DFT results

MS2 predicts that cubic PbF₃ (Fm3̄m) has a computed E_gap of 2.42 eV.
HSE06 hybrid DFT gives orthorhombic CdVO₃Cl (Pnma) a computed E_gap of 4.09 eV.